Within r2SCAN, Pt3RuLa2P4 [P-4m2, tetragonal] is found to have a volume of the conventional unit cell of 176.6 Å³ and a number of formula units Z of 1. Cd2MgAsClI2 [Pm, monoclinic] was studied in AM05, where its conventional cell volume equals 245.7 Å³, its number of atoms in the cell equals 7 and its volume per atom equals 35.10 Å³. AgMgN [Pnma, orthorhombic] was studied in PBEsol, where its cell volume equals 154.9 Å³, its number of formula units Z equals 4 and its volume per atom equals 12.91 Å³. GeC [P63/mmc] was studied in GFN1-xTB (tight binding) (remark: doubtful: it relaxed to a cell whose proportions differ from the given one's by over 8%), where its volume of the unit cell equals 82.61 Å³ and its number of atoms in the cell equals 4. AgLiCl2 [R-3m, rhombohedral] was studied in r2SCAN+D3(BJ), where its unit cell volume (hexagonal axes) equals 222.5 Å³ and its number of formula units Z equals 3. Hg2ZnMgTe4 [I-42m, tetragonal] was studied in LDA, where its unit cell volume equals 503.8 Å³ and its number of formula units Z equals 2. V2NbHfO8 [P2, monoclinic] was studied in RPBE, where its volume of the unit cell (12 atoms) equals 153.8 Å³ and its volume per atom equals 12.81 Å³. ScCuSTe [Pmm2] was studied in PET-OMat-S (machine-learned potential), where its conventional cell volume (4 atoms) equals 88.73 Å³. Within r2SCAN, NaSr4GdAg6As6O24 [P1, triclinic] is found to have a unit-cell volume (42 atoms) of 617.0 Å³. Within SevenNet-l3i5 (machine-learned potential), ReRbF6 [R-3m, rhombohedral] is found to have a cell volume V (hexagonal axes) of 431.6 Å³, a number of formula units Z of 3 and a volume per atom of 17.98 Å³. RuV3 [Fm-3m, cubic] was studied in r2SCAN, where its unit-cell volume equals 210.1 Å³, its number of formula units Z equals 4 and its volume per atom equals 13.13 Å³. WHf6Si [Pm-3, cubic] was studied in PET-OMAD-S (machine-learned potential), where its cell volume V (Z = 1) equals 155.6 Å³.